Simulation summary

At the DFT-r2SCAN level, BaAuSeF (Cmme) (at 300 K) shows a frequency ω at which the normalized cumulative κL of 100 nm grains reaches 50% of 46 cm^-1 and a frequency ω at which the normalized cumulative κL of 100 nm grains reaches 90% of 187 cm^-1.
According to DFT-r2SCAN, Y2CuZnAs2O2 (P-4m2) (at 600 K) has a frequency ω at which the normalized cumulative κL of 100 nm grains reaches 50% of 120 cm^-1 and a frequency ω at which the normalized cumulative κL of 100 nm grains reaches 90% of 477 cm^-1.
According to DFT-r2SCAN, double perovskite barium indium niobate (at T = 300 K) has a frequency ω at which the normalized cumulative κL of 100 nm grains reaches 50% of 131 cm^-1 and a frequency ω at which the normalized cumulative κL of 100 nm grains reaches 90% of 255 cm^-1.
According to DFT-r2SCAN, TaRuAs (F-43m, No. 216) (at T = 300 K) has a frequency ω at which the normalized cumulative κL of 100 nm grains reaches 50% of 104 cm^-1 and a frequency ω at which the normalized cumulative κL of 100 nm grains reaches 90% of 185 cm^-1.
According to DFT-r2SCAN, AuGeSiP3 (Cm, No. 8) (at T = 600 K) has a frequency ω at which the normalized cumulative κL of 100 nm grains reaches 50% of 74 cm^-1 and a frequency ω at which the normalized cumulative κL of 100 nm grains reaches 90% of 187 cm^-1.
At the DFT-r2SCAN level, CuAl2Cr3S8 (R3m) (at 600 K) shows a frequency ω at which the normalized cumulative κL of 100 nm grains reaches 50% of 67 cm^-1 and a frequency ω at which the normalized cumulative κL of 100 nm grains reaches 90% of 178 cm^-1.
According to DFT-r2SCAN, La2SiO4(CN2) (P2_1/c, No. 14) (at T = 300 K) has a frequency ω at which the normalized cumulative κL of 100 nm grains reaches 50% of 59 cm^-1 and a frequency ω at which the normalized cumulative κL of 100 nm grains reaches 90% of 311 cm^-1.
According to r²SCAN+U, inverse spinel cobalt gallate (Imma, No. 74) (at T = 600 K) has a frequency ω at which the normalized cumulative κL of 100 nm grains reaches 50% of 101 cm^-1 and a frequency ω at which the normalized cumulative κL of 100 nm grains reaches 90% of 269 cm^-1.
At the DFT-r2SCAN level, SrCaTi2O6 (Pmc2_1, No. 26) (at T = 300 K) shows a frequency ω at which the normalized cumulative κL of 100 nm grains reaches 50% of 175 cm^-1 and a frequency ω at which the normalized cumulative κL of 100 nm grains reaches 90% of 379 cm^-1.
At the r²SCAN+rVV10 level, K4Y3SbSe8 (R-3m, No. 166) (at T = 600 K) shows a frequency ω at which the normalized cumulative κL of 100 nm grains reaches 50% of 56 cm^-1 and a frequency ω at which the normalized cumulative κL of 100 nm grains reaches 90% of 135 cm^-1.
At the DFT-r2SCAN level, Ca2ScTaO6 (P2_1/m, No. 11) (at T = 300 K) shows a frequency ω at which the normalized cumulative κL of 100 nm grains reaches 50% of 88 cm^-1 and a frequency ω at which the normalized cumulative κL of 100 nm grains reaches 90% of 331 cm^-1.
According to r²SCAN+U, cubic cesium manganese fluoride (Pm-3m, No. 221) (at T = 300 K) has a frequency ω at which the normalized cumulative κL of 100 nm grains reaches 50% of 74 cm^-1 and a frequency ω at which the normalized cumulative κL of 100 nm grains reaches 90% of 221 cm^-1.